Calculations on tetragonal lithium aluminum oxide (LiAlO2) [P-4m2] (element: Li) with r2SCAN, harmonic yield a ratio of the lowest phonon gap's upper edge to its lower (1 if there is no gap) by r2SCAN of 1, a zero-point energy by r2SCAN of 89.8 meV per atom, a vibrational entropy at 298 K by r2SCAN of 46.8 J/(mol K), a mean frequency of Li's vibrations by r2SCAN of 462 cm⁻¹, a mean force constant of Li by r2SCAN of 92 N/m and a root-mean-square displacement of Li along one axis at 0 K by r2SCAN of 0.0759 Å. In experiments on LiAlO2 (phase not stated), the standard entropy is 53.3 J/(mol K) (298 K).
With r2SCAN+rVV10, harmonic, we obtain for trigonal ZnGa3Ge2As3Te [P-3m1] a ratio of the lowest phonon gap's upper edge to its lower (1 if there is no gap) by r2SCAN of 1, a zero-point energy by r2SCAN of 31.0 meV per atom and a vibrational entropy at 298 K by r2SCAN of 351 J/(mol K).
With r2SCAN, harmonic, we obtain for BaTa2O6 [P63/mcm] a ratio of the lowest phonon gap's upper edge to its lower (1 if there is no gap) by r2SCAN of 1.18, a zero-point energy by r2SCAN of 65.0 meV per atom and a vibrational entropy at 298 K by r2SCAN of 207.9 J/(mol K).
Calculations on SrTeO4 [Pbcn] with r2SCAN, harmonic yield a ratio of the lowest phonon gap's upper edge to its lower (1 if there is no gap) by r2SCAN of 1.04, a zero-point energy by r2SCAN of 67.4 meV per atom and a vibrational entropy at 298 K by r2SCAN of 126.0 J/(mol K).